Simulation summary

compound  symmetry  method  result
D022-Ga₃Ti  -  r2SCAN  Ti 3d partial density of states at the Fermi level per eV per Ti atom 0.88; Ga 4s partial density of states at the Fermi level per eV per Ga atom 0.017; Ga 4p partial density of states at the Fermi level per eV per Ga atom 0.12
Bi₂La₂TeSe  P4mm  r²SCAN+rVV10  Se 4p partial density of states at the Fermi level per eV per Se atom 0.015
GaRuEu  P4/nmm  r2SCAN  Eu 5d partial density of states at the Fermi level per eV per Eu atom 0.42; Eu 4f partial density of states at the Fermi level per eV per Eu atom 1.46; Ru 4d partial density of states at the Fermi level per eV per Ru atom 0.93; Ga 4s partial density of states at the Fermi level per eV per Ga atom 0.047; Ga 4p partial density of states at the Fermi level per eV per Ga atom 0.37
Au₅Cu₂Pt  Pbam  r2SCAN  Pt 5d partial density of states at the Fermi level per eV per Pt atom 0.35; Cu 3d partial density of states at the Fermi level per eV per Cu atom 0.18; Au 5d partial density of states at the Fermi level per eV per Au atom 0.074
La2PdGa2  C2/m  r2SCAN  La 5d partial density of states at the Fermi level per eV per La atom 0.66; La 4f partial density of states at the Fermi level per eV per La atom 0.092; Pd 4d partial density of states at the Fermi level per eV per Pd atom 0.19; Ga 4s partial density of states at the Fermi level per eV per Ga atom 0.025; Ga 4p partial density of states at the Fermi level per eV per Ga atom 0.63
AuRuY₂  P4/mmm  r2SCAN  Y 4d partial density of states at the Fermi level per eV per Y atom 0.45; Ru 4d partial density of states at the Fermi level per eV per Ru atom 0.52; Au 5d partial density of states at the Fermi level per eV per Au atom 0.098
Zn₃CoNb₂  P6₃/mmc  r2SCAN  Nb 4d partial density of states at the Fermi level per eV per Nb atom 1.22; Co 3d partial density of states at the Fermi level per eV per Co atom 0.59; Zn 3d partial density of states at the Fermi level per eV per Zn atom 0.020
Mn3Ir  P4/mmm  r2SCAN  Mn 3d partial density of states at the Fermi level per eV per Mn atom 0.32; Ir 5d partial density of states at the Fermi level per eV per Ir atom 0.23
Ag7Zn3Ga2  Fmmm  r2SCAN  Ag 4d partial density of states at the Fermi level per eV per Ag atom 0.049; Zn 3d partial density of states at the Fermi level per eV per Zn atom 0.006; Ga 4s partial density of states at the Fermi level per eV per Ga atom 0.11; Ga 4p partial density of states at the Fermi level per eV per Ga atom 0.49
SnIn₂YSe₄  P2/m  r²SCAN+rVV10  Y 4d partial density of states at the Fermi level per eV per Y atom 0.26; In 5s partial density of states at the Fermi level per eV per In atom 0.39; In 5p partial density of states at the Fermi level per eV per In atom 0.036; Sn 5s partial density of states at the Fermi level per eV per Sn atom 0.10; Sn 5p partial density of states at the Fermi level per eV per Sn atom 0.26; Se 4p partial density of states at the Fermi level per eV per Se atom 0.20
V2NiCu  P4/mmm  r2SCAN  V 3d partial density of states at the Fermi level per eV per V atom 1.11; Ni 3d partial density of states at the Fermi level per eV per Ni atom 0.54; Cu 3d partial density of states at the Fermi level per eV per Cu atom 0.20
Mg5Pt4Au  P4/mmm  r2SCAN  Pt 5d partial density of states at the Fermi level per eV per Pt atom 0.11; Au 5d partial density of states at the Fermi level per eV per Au atom 0.054
Au₃Sb  Pm3̄m  r2SCAN  Au 5d partial density of states at the Fermi level per eV per Au atom 0.081; Sb 5s partial density of states at the Fermi level per eV per Sb atom 0.053; Sb 5p partial density of states at the Fermi level per eV per Sb atom 0.48
AgPd₃Mg  C2/c  r2SCAN  Pd 4d partial density of states at the Fermi level per eV per Pd atom 0.28; Ag 4d partial density of states at the Fermi level per eV per Ag atom 0.063
ZnPt₂Ba₆  P3̄1m  r2SCAN  Ba 5d partial density of states at the Fermi level per eV per Ba atom 0.47; Pt 5d partial density of states at the Fermi level per eV per Pt atom 0.030; Zn 3d partial density of states at the Fermi level per eV per Zn atom 0.001
ZrTi2Se6  C2/m  r²SCAN+rVV10  Zr 4d partial density of states at the Fermi level per eV per Zr atom 0.084; Ti 3d partial density of states at the Fermi level per eV per Ti atom 0.17; Se 4p partial density of states at the Fermi level per eV per Se atom 0.035
Rh₃Hf₂Mg  P4/mmm  r2SCAN  Hf 5d partial density of states at the Fermi level per eV per Hf atom 0.40; Rh 4d partial density of states at the Fermi level per eV per Rh atom 0.43
Pd₉CrSb₂  P4/mmm  r2SCAN  Cr 3d partial density of states at the Fermi level per eV per Cr atom 1.87; Pd 4d partial density of states at the Fermi level per eV per Pd atom 0.32; Sb 5s partial density of states at the Fermi level per eV per Sb atom 0.058; Sb 5p partial density of states at the Fermi level per eV per Sb atom 0.29
Sn₂CuRhLa  P2₁/m  r2SCAN  La 5d partial density of states at the Fermi level per eV per La atom 0.69; La 4f partial density of states at the Fermi level per eV per La atom 0.10; Rh 4d partial density of states at the Fermi level per eV per Rh atom 0.49; Cu 3d partial density of states at the Fermi level per eV per Cu atom 0.096; Sn 5s partial density of states at the Fermi level per eV per Sn atom 0.039; Sn 5p partial density of states at the Fermi level per eV per Sn atom 0.40
Ga₃MnZr₃Ge₂  P6̄2m  r2SCAN  Zr 4d partial density of states at the Fermi level per eV per Zr atom 0.55; Mn 3d partial density of states at the Fermi level per eV per Mn atom 0.76; Ga 4s partial density of states at the Fermi level per eV per Ga atom 0.018; Ga 4p partial density of states at the Fermi level per eV per Ga atom 0.11; Ge 4s partial density of states at the Fermi level per eV per Ge atom 0.012; Ge 4p partial density of states at the Fermi level per eV per Ge atom 0.061
Y11Mg9Ni4  Cmmm  r2SCAN  Y 4d partial density of states at the Fermi level per eV per Y atom 1.32; Ni 3d partial density of states at the Fermi level per eV per Ni atom 0.28
Pt₅YSb  P4/mmm  r2SCAN  Y 4d partial density of states at the Fermi level per eV per Y atom 0.064; Pt 5d partial density of states at the Fermi level per eV per Pt atom 0.10; Sb 5s partial density of states at the Fermi level per eV per Sb atom 0.022; Sb 5p partial density of states at the Fermi level per eV per Sb atom 0.24
AuCo₂La₅  I4/mcm  r2SCAN  La 5d partial density of states at the Fermi level per eV per La atom 0.70; La 4f partial density of states at the Fermi level per eV per La atom 0.081; Co 3d partial density of states at the Fermi level per eV per Co atom 0.42; Au 5d partial density of states at the Fermi level per eV per Au atom 0.033
GaAu₂AgBa  I4̄m2  r2SCAN  Ba 5d partial density of states at the Fermi level per eV per Ba atom 0.39; Ag 4d partial density of states at the Fermi level per eV per Ag atom 0.036; Au 5d partial density of states at the Fermi level per eV per Au atom 0.081; Ga 4s partial density of states at the Fermi level per eV per Ga atom 0.072; Ga 4p partial density of states at the Fermi level per eV per Ga atom 0.73